Calculated properties

CaLaAlSiTe2 (space group R-3m) / r2SCAN+rVV10 / mean atomic volume 29.9 Å^3/atom
TaNbO5 (space group I41md), (101) surface / r2SCAN meta-GGA / surface formation energy 1.04 J/m²
ZnTe (space group P3̄m1) / r2SCAN+rVV10 / convex hull distance ΔE_hull 106 meV/atom / cohesion energy 2.52 eV atom⁻¹ / crystallographic density Dx 5.67 g/cm3 / energy of formation including the spin-orbit interaction -0.419 eV atom⁻¹ [measured: ZnTe (F-43m): cohesive energy 2.25 eV per atom (298 K); ZnTe (cubic, F-43m): density 5.72 g/cm³ (298 K); ZnTe (zincblende, F-43m): formation enthalpy -119.2 kJ/mol (298 K)]
MoGaMgO₄ (space group Imma), T/K = 300 / r2SCAN+U / cubic-to-harmonic force ratio in percent at classical thermal displacements 16 / 100 × τ_4ph⁻¹/τ_total⁻¹ for heat-carrying modes 3 / Wigner coherence term as a percentage of total κL 1
tetragonal AlInAs₂(112) [zincblende (110)]/cubic InAs(110) heterostructure, coincidence cell 2 / r2SCAN+rVV10 with dielectric-dependent hybrid r2SCAN band edges (remark: not checked against measurements) / valence-band edge of AlInAs₂ above that of InAs -0.31 eV / conduction-band edge of AlInAs₂ above that of InAs 0.99 eV
Ti₂Hf₅B₂ (space group Pmma) / r2SCAN meta-GGA / crystallographic density Dx 10.79 g/cm3 / decomposition energy ΔEd (compound minus competing phases) 33 meV/atom / cohesion energy 6.31 eV atom⁻¹ / density of states at the Fermi level 0.50 per eV per atom
AgCdSeF (space group P4/nmm) / PET-MAD-S 1.6 (machine-learned potential) (remark: without LO-TO splitting) / highest phonon wavenumber at q = 0 (without LO–TO splitting) 303 1/cm
tellurobismuthite (Bi₂Te₃), uniaxially strained by +2.4% along [0001], zero transverse strain / DFT-LDA / calculated band gap 0.47 eV [measured: unstrained Bi2Te3 (tetradymite-type, R-3m): band gap 0.13 eV (300 K)]
Au₃MnSr₂Sb₄ (space group P4̄m2) / HSE06 hybrid DFT / calculated band gap 0.00 eV
GaGe₂Sb (space group I4̄2d) / r2SCAN+rVV10 / calculated band gap 0.06 eV
Pb₃Si₁₃ (space group R3m) / PET-OMat-S (machine-learned potential) / Hill shear modulus 34.91 GPa / modulus of elasticity (Hill average) 88.57 GPa / elastic constant C11 113.1 GPa / elastic constant C12 37.91 GPa / elastic constant C13 35.56 GPa / elastic constant C33 130.3 GPa
InMgYS₄ (space group Imma), Zr_{Y}, in the growth limit that most favours this defect / r2SCAN with HSE06 band edges (remark: further charges may be stable) / formation energy at the VBM for charge state +1 -1.78 eV / formation energy at the VBM for charge state 0 -0.08 eV
K₄Cs₂I₅Br (space group Amm2), +1.8% shear deformation between [001] and [010] / r2SCAN meta-GGA / orientationally averaged effective hole mass (harmonic average) 1.278 m_e / E_strained − E_unstrained 0.140 meV/atom / shearing stress (τ) 0.053 GPa
AcSF (space group P4/nmm), Mg_{Ac} / r2SCAN with HSE06 band edges (remark: further charges may be stable) / trap level Et − Ev (-/0) 0.76 eV / trap depth Ec − Et (-/0) 2.16 eV
LaY3Pt3Ag (space group Pmm2) / r2SCAN meta-GGA / mean atomic volume 23.5 Å^3/atom
Ba2AgAu4Sn3 (space group P-4m2) / r2SCAN meta-GGA / Ba 5d PDOS at EF (states/eV/Ba atom) 0.49 / Ag 4d PDOS at EF (states/eV/Ag atom) 0.037 / Au 5d PDOS at EF (states/eV/Au atom) 0.099 / Sn 5s PDOS at EF (states/eV/Sn atom) 0.037 / Sn 5p PDOS at EF (states/eV/Sn atom) 0.60
Hf4MnRh3 (space group P4/mmm), +1.6% uniaxial strain along [110] / r2SCAN-L / D(E) averaged from about 0.2 eV below to about 0.2 eV above EF 0.589 states/eV per atom
HfV3O6 (space group R-3) / HSE06 hybrid DFT (remark: doubtful: it includes the strain energy of another functional's geometry) / heat of formation -2.79 eV atom⁻¹
Ir4Si3As2Te3 (space group C2) / r2SCAN meta-GGA / electronic dielectric permittivity εel (r2SCAN meta-GGA) 17.68
Pd₂MnZn₂O₈ (space group C2/m) / r2SCAN meta-GGA / electron DOS effective mass 2.3 m_e / NC (300 K) 8.7e+19 per cm³ / energy difference from the first conduction band to the next with the same spin 0.10 eV / valence-band hole effective mass 4.0 m_e / valence-band density-of-states effective mass 4.9 m_e / effective density of states in the valence band at 300 K 2.8e+20 per cm³
NbTi₂C₂ (space group C2/c) / r2SCAN meta-GGA / average imaginary part of the interband relative permittivity (800–2500 nm) 24
polar orthorhombic HfO₂ (space group Pca2₁), Ti_{Hf}-V_{Hf} / HSE06 hybrid DFT (remark: Ti_Hf–v_Hf(-6) may not be converged; Ti_Hf–v_Hf can rearrange into a lower defect; shallow levels aren't counted) / most negative thermodynamically stable charge state -6 e
Ni₃Pt₂B₂ (space group C2/m) / DFT (PBEsol) / lowest zone-center optical phonon frequency (negative if imaginary) 99.37 1/cm
La2Cu3AuAl4 (space group P-4m2) / r2SCAN meta-GGA / wavelength of the reflectance dip 610 nm / reflectivity at the bottom of the spectral dip 49 %